DFT results

r2SCAN+rVV10 predicts that tetragonal La3Th intermetallic (I4/mcm) has a crystal density of 7.87 g/cm3 and an E_coh per atom of 4.71 eV/atom. r2SCAN+rVV10 predicts that hexagonal rubidium mercury fluoride RbHgF3 (P6_3/mmc) has a crystal density of 6.03 g/cm3, an E_compound − E_competing phases of 117 meV/atom and an E_coh per atom of 2.94 eV/atom. r²SCAN predicts that orthorhombic lanthanum iridium antimonide LaIrSb (Pnma) has a crystal density of 10.73 g/cm3, an E_compound − E_competing phases of 42 meV/atom, an E_coh per atom of 5.52 eV/atom and a total DOS at the Fermi energy of 0.57 per eV per atom. r²SCAN gives tetragonal CsNaAu2 intermetallic (P4/mmm) a crystal density of 7.80 g/cm3, an E_coh per atom of 2.43 eV/atom and a total DOS at the Fermi energy of 0.057 per eV per atom. r2SCAN+rVV10 predicts that Li3Ca2SbO6 (C2/m) has a crystal density of 3.86 g/cm3, an E_compound − E_competing phases of 29 meV/atom and an E_coh per atom of 4.87 eV/atom. r²SCAN predicts that tetragonal cobalt silver oxide CoAg8O (P4/nmm) has a crystal density of 9.84 g/cm3, an E_coh per atom of 3.21 eV/atom and a total DOS at the Fermi energy of 0.27 per eV per atom. r²SCAN predicts that monoclinic potassium nickel phosphide KNi3P2 (C2/m) has a crystal density of 4.70 g/cm3, an E_compound − E_competing phases of 54 meV/atom, an E_coh per atom of 4.10 eV/atom and a total DOS at the Fermi energy of 0.51 per eV per atom. r²SCAN gives Rb2ThF6 (Immm) a crystal density of 4.91 g/cm3, an E_compound − E_competing phases of 20 meV/atom and an E_coh per atom of 5.27 eV/atom. r²SCAN predicts that hexagonal actinium cadmium antimonide AcCdSb (P6_3/mmc) has a crystal density of 8.26 g/cm3, an E_compound − E_competing phases of 324 meV/atom, an E_coh per atom of 3.07 eV/atom and a total DOS at the Fermi energy of 0.28 per eV per atom. r2SCAN+U predicts that monoclinic cesium nickel oxide Cs2NiO3 (C2/c) has a crystal density of 5.40 g/cm3 and an E_compound − E_competing phases of 104 meV/atom. r2SCAN+rVV10 predicts that orthorhombic hafnium palladium nitride Hf3PdN (Cmcm) has a crystal density of 13.38 g/cm3, an E_compound − E_competing phases of -16 meV/atom, an E_coh per atom of 7.04 eV/atom and a total DOS at the Fermi energy of 0.43 per eV per atom. As measured, KBrO3 (R3m) has a density of 3270 kg/m³ (291 K). r²SCAN predicts that KBrO3 (R3m) has a crystal density of 3.28 g/cm3, an E_compound − E_competing phases of 145 meV/atom and an E_coh per atom of 2.81 eV/atom. PBE predicts that cubic LiPd2Al intermetallic (Fm-3m) has a crystal density of 7.46 g/cm3, an E_compound − E_competing phases of -130 meV/atom, an E_coh per atom of 3.92 eV/atom and a total DOS at the Fermi energy of 0.44 per eV per atom. r²SCAN gives orthorhombic potassium copper vanadium sulfide KCuVS3 (Cmcm) a crystal density of 3.49 g/cm3, an E_compound − E_competing phases of 99 meV/atom, an E_coh per atom of 4.06 eV/atom and a total DOS at the Fermi energy of 0.37 per eV per atom. r²SCAN gives CrB-type YGe a crystal density of 5.90 g/cm3, an E_compound − E_competing phases of -37 meV/atom, an E_coh per atom of 4.98 eV/atom and a total DOS at the Fermi energy of 0.44 per eV per atom. r²SCAN gives orthorhombic cesium lithium phosphide CsLi2P (Pmmn) a crystal density of 2.93 g/cm3, an E_compound − E_competing phases of -12 meV/atom and an E_coh per atom of 2.46 eV/atom. r2SCAN+rVV10 predicts that monoclinic Sn2TeSe3 (C2/m) has a crystal density of 5.95 g/cm3, an E_compound − E_competing phases of 25 meV/atom and an E_coh per atom of 3.28 eV/atom. r2SCAN+U predicts that orthorhombic strontium manganese molybdenum oxide Sr2MnMoO5 (Ima2) has a crystal density of 5.21 g/cm3 and an E_compound − E_competing phases of 25 meV/atom. r²SCAN predicts that orthorhombic manganese scandium tantalum nitride MnSc2TaN4 (Cmcm) has a crystal density of 7.54 g/cm3, an E_compound − E_competing phases of 41 meV/atom, an E_coh per atom of 6.38 eV/atom and a total DOS at the Fermi energy of 0.04 per eV per atom. PBEsol gives cubic YSc3Ni4Bi4 intermetallic (P-43m) a crystal density of 8.900 g/cm3, a nearest-neighbor distance averaged over all atoms of 2.681 angstrom, a lattice constant a of 6.228 angstrom, an average distance d_avg from Y to the 4 nearest atoms of 2.744 angstrom and an average distance d_avg from Sc to the 4 nearest atoms of 2.681 angstrom. r2SCAN+rVV10 predicts that ThI3F (C2/m) has a crystal density of 5.89 g/cm3 and an E_coh per atom of 4.48 eV/atom. r²SCAN gives tetragonal cerium ytterbium oxide CeYb4O5 (I4/m) a crystal density of 10.77 g/cm3, an E_compound − E_competing phases of 25 meV/atom, an E_coh per atom of 5.75 eV/atom and a total DOS at the Fermi energy of 0.25 per eV per atom. PBEsol gives rhombohedral BaAlBO4 (R3) a crystal density of 4.25 g/cm3. r²SCAN predicts that Ta2VSiC (Cmcm) has a crystal density of 11.23 g/cm3, an E_compound − E_competing phases of 42 meV/atom, an E_coh per atom of 7.23 eV/atom and a total DOS at the Fermi energy of 0.44 per eV per atom.